Calculated properties

1. Al3Ir on amorphous HfO2: r²SCAN with HSE06 band edges (remark: a learned potential made the glass; doubtful) EF − Ev at the interface 4.319 eV
2. FrAs4O6I (space group No. 191): r²SCAN+rVV10 principal component of the electric field gradient at the francium site -0.27 ×10²¹ V/m², Fr quadrupolar asymmetry parameter ηQ 0.00, principal component of the electric field gradient at the arsenic site -24.1 ×10²¹ V/m², As quadrupolar asymmetry parameter ηQ 0.00, magnitude of CQ(As) 181 MHz, highest NQR transition frequency for As 90.5 MHz
3. Cu2CdGeTe3S (space group No. 8), vacant germanium site, optimal growth conditions for forming the defect: r²SCAN+rVV10 with HSE06 band edges charge-state +2 formation energy (EF at the VB maximum) 1.94 eV, charge-state -2 formation energy (EF at the VB maximum) 3.22 eV, charge-state -3 formation energy (EF at the VB maximum) 3.84 eV, charge-state -4 formation energy (EF at the VB maximum) 5.23 eV
4. Au2InSbSe4 (space group No. 1), 300 K: r²SCAN+rVV10 median free path ℓ of the phonons that carry heat 11 nm, median speed of heat-carrying phonons 1.3 km/s, median phonon scattering time for heat-carrying modes 7.9 ps